Simulation summary

[DFT (PBEsol)] trigonal SnSi5C6 in P3m1: unit cell volume (Z = 1) = 135.1 Å³
[r2SCAN meta-GGA] cubic Zr3TlN in Pm-3m: volume of the conventional unit cell (Z = 1) = 91.80 Å³, volume per atom = 18.36 Å³